Simulation summary

GGA-PBEsol predicts that Ag1 Au1 Rb2 S2 (space group C2/m) (remark: without LO-TO splitting) has a highest-frequency Γ mode without LO–TO splitting of 353 cm^-1.
r²SCAN predicts that Ag1 O2 Sr1 (space group P4/mmm) has an Ag–O nearest-neighbor distance of 2.10 Å and a Sr–O nearest-neighbor distance of 2.69 Å.
r²SCAN predicts that Nb12PtSn3 (space group Pmmm) has a density of states within about 0.4 eV of the Fermi energy of 0.975 states/eV per atom.
GGA-PBEsol gives Ir1 Pt1 Ra1 Se6 (space group P312) a density of states within about 0.2 eV of the Fermi energy of 0.789 states/eV per atom.
r²SCAN+rVV10 gives F8 Ga1 Zn2 (space group P-1) (remark: The free layer's work function lies outside the usual range, so it may be wrong) a monolayer total magnetic moment of 1 μB per formula unit, a layer thickness d (between outermost atomic centres) of 3.24 Å, an interlayer d-spacing of the bulk of 4.35 Å and a min. interlayer contact length of 2.80 Å.
r²SCAN gives Cu7 O12 Y1 (space group Im-3) a net magnetic moment μ of 0.00 μB per atom.
r²SCAN+rVV10 gives BaPb2MnSe4 (space group Cmcm) a Mn–Se nearest-neighbor distance of 2.50 Å, a Pb–Se nearest-neighbor distance of 2.97 Å and a Ba–Se nearest-neighbor distance of 3.32 Å.
HSE gives Li2MgNbO2F3 (space group Imm2) a theoretical bandgap of 2.54 eV.
r²SCAN+U gives F8 Ni2 Pd1 (space group C2/m) a one-dimensional rms displacement of Ni atoms at 298 K of 0.080 Å, a one-dimensional rms displacement of Pd atoms at 298 K of 0.073 Å and a one-dimensional rms displacement of F atoms at 298 K of 0.109 Å.
r²SCAN shifted to the HSE06 gap predicts that Ac1 Cs1 O8 Se2 (space group P-3) has a no(589 nm) of 1.61 and a real part of the refractive index for E ∥ c at 589 nm of 1.64.
r²SCAN+rVV10 gives As2 Cs3 Lu1 S8 (space group P-1) a mean Bader atomic volume of cesium of 38.5 Å^3, a mean Bader atomic volume of lutetium of 14.4 Å^3, a mean Bader atomic volume of arsenic of 13.9 Å^3 and a mean Bader atomic volume of sulfur of 32.8 Å^3.
r²SCAN gives Ba1 Cu2 Ga3 (space group P6/mmm) an ε2^inter(0.5 eV) of 22, an ε2^inter(0.75 eV) of 22, an ε2^inter(1 eV) of 39, an ε2^inter(1.25 eV) of 47, an ε2^inter(1.5 eV) of 31 and an ε2^inter(2 eV) of 18.